First-principles data

With r²SCAN+U+rVV10, we obtain for WFeBr$_3$Cl$_3$ (Pmma) a unit cell volume of 432.5 Å³ and a number of formula units Z of 2.
Calculations on YPd3Ga4 (P4/mmm) with PET-OMat-S (machine-learned potential) yield a cell volume V (Z = 1) of 149.8 Å³ and a volume per atom of 18.72 Å³.
Calculations on Ba2ZrTe4 (Pbam) with r²SCAN+rVV10 yield a cell volume of 529.5 Å³, a number of formula units Z of 2 and a volume per atom of 37.82 Å³.
With BEEF-vdW, we obtain for Ca3SiO (Pm-3m) a volume of the conventional unit cell (Z = 1) of 106.1 Å³.
With PBEsol, we obtain for VHfO$_4$ (I-4m2) a unit cell volume of 146.4 Å³ and a number of atoms in the cell of 12.
Calculations on rhombohedral SnZrHfO5 (R-3m) with r²SCAN+rVV10 yield a unit cell volume (hexagonal axes) of 649.4 Å³, a number of formula units Z of 6 and a volume per atom of 13.53 Å³.
With MACE-MPA-0 (machine-learned potential), we obtain for MoCrN$_2$ (Cm) a unit cell volume (8 atoms) of 75.08 Å³.
With r²SCAN+D3(BJ), we obtain for copper aluminum ditelluride (I-42d) a conventional cell volume of 430.7 Å³, a number of formula units Z of 4 and a volume per atom of 26.92 Å³.